Simulation summary

Calculations on intermetallic V2Al3 (space group P4/m, tetragonal) with HSE06 yield a conventional cell volume of 141.4 Å³, a number of atoms in the cell of 10 and a volume per atom of 14.14 Å³.
Calculations on the nickel platinum palladium silicide Ni2PtPd3Si3 (space group Amm2, orthorhombic) with PBE yield a conventional cell volume (18 atoms) of 247.6 Å³.
Calculations on the titanium tin sulfide TiSn2S6 (space group P-31m, trigonal) with HSE06+D3(BJ) yield a conventional cell volume of 187.3 Å³, a number of formula units Z of 1 and a volume per atom of 20.81 Å³.
Calculations on L12 NbIr3 with AM05 yield a conventional cell volume of 58.44 Å³, a number of atoms in the cell of 4 and a volume per atom of 14.61 Å³.
With r2SCAN, we obtain for titanyl sulfate (TiO(SO4)) (space group Pnma, orthorhombic) a conventional cell volume (Z = 4) of 340.2 Å³ and a volume per atom of 12.15 Å³.
With PBEsol, we obtain for SrCa5SeTe5 (space group Cm, monoclinic) a conventional cell volume (24 atoms) of 744.4 Å³ and a volume per atom of 31.02 Å³.
With PBEsol, we obtain for intermetallic Ag3Cd (space group P63/mmc, hexagonal) a conventional cell volume (Z = 2) of 138.4 Å³ and a volume per atom of 17.30 Å³.
Calculations on In2GaAl3N6 (space group Cm) with LDA yield a conventional cell volume (24 atoms) of 284.9 Å³ and a volume per atom of 11.87 Å³.